{"compound": "NbAsO5", "space_group": "#129", "method": "GGA-PBEsol", "volume [Å³ per atom]": 13.0}
{"compound": "LaYGeN2O2", "space_group": "P3m1", "method": "MACE-MPA-0 (machine-learned potential)", "volume [Å³ per atom]": 17.4}